First-principles data

When VCrRh2 (P4/mmm) is calculated with r2SCAN, the largest spin moment within a sphere is 2.76 μB. When BaCoPdSb2 (P4/nmm, no. 129) is calculated with r2SCAN, the largest spin moment within a sphere is 1.83 μB. When Pd2RuF8 (C2/m, no. 12) is calculated with r2SCAN, the largest spin moment within a sphere is 1.32 μB. We ran r2SCAN+U on MnSc3O7 (P21, no. 4) and found that its largest spin moment within a sphere is 2.55 μB. When Na2AgCeCl8 (P-1, no. 2) is calculated with r2SCAN+rVV10, the largest spin moment within a sphere is 0.38 μB. When V2FePt (P4/mmm) is calculated with r2SCAN, the largest spin moment within a sphere is 1.62 μB. We ran r2SCAN+U on K2UI2Br4 (C2/m) and found that its largest spin moment within a sphere is 1.97 μB. We ran r2SCAN on Fe4GaSb12 (Im-3, no. 204) and found that its largest spin moment within a sphere is 1.67 μB and its best other order less best altermagnet is -16 meV per magnetic atom. We ran r2SCAN+U on double perovskite La2MnCrO6 and found that its largest spin moment within a sphere is 3.26 μB, its mean spin splitting in the top 1 eV of filled states is 0.022 eV, its mean spin splitting in the bottom 1 eV of empty states is 0.011 eV and its best other order less best altermagnet is 2.9 meV per magnetic atom. When antiperovskite Mn3PtN (Pm-3m) is calculated with r2SCAN, the largest spin moment within a sphere is 3.39 μB. We ran r2SCAN+U+rVV10 on CuH10As4O16 (P-1, no. 2) and found that its largest spin moment within a sphere is 0.75 μB. When Pt2CrAl (P4/mmm, no. 123) is calculated with r2SCAN, the largest spin moment within a sphere is 3.42 μB.